Simulation summary

Crystal	Space group	Functional	Remark	Result
In₂La₃Pd₃Sn	Amm2	DFT (r2SCAN)	-	density of electronic states at ε_F 0.64 per eV per atom
NbCoNiAl	P-43m	MS-B86bl	doubtful	electronic DOS in a window of about ±0.4 eV centered on the Fermi energy 0.530 states/eV per atom
AsBiSn	C2/m	r2SCAN+rVV10	-	density of electronic states at ε_F 0.48 per eV per atom
CaO₄Se	Cmce	r2SCAN shifted to the HSE06 gap	-	photon energy at which the direct absorption coefficient reaches 1 μm⁻¹ 6.59 eV; calculated absorption onset relative to the band gap 0.71 eV; photon energy at which the direct absorption coefficient reaches 10 μm⁻¹ 7.02 eV; direct absorption coefficient at 589 nm 0.00 per μm; ideal solar cell efficiency for a 0.5 μm thick absorber with direct absorption only 0.0 %